Simulation summary

r2SCAN meta-GGA predicts that Ir1 Pd2 [Cmcm, orthorhombic] has a volume of the conventional unit cell (Z = 4) of 175.2 Å³ and a volume per atom of 14.60 Å³. DFT (PBE) gives K2 Nb1 Se6 Ta1 [Pmm2, orthorhombic] a volume of the conventional unit cell of 292.9 Å³ and a number of formula units Z of 1.